| Crystal | Space group | Method | Mean distance d_avg of the 6 nearest atoms from the In site [Å] |
|---|---|---|---|
| monoclinic In₆AsPS₄ | C2/m | DFT-r2SCAN | 2.802 |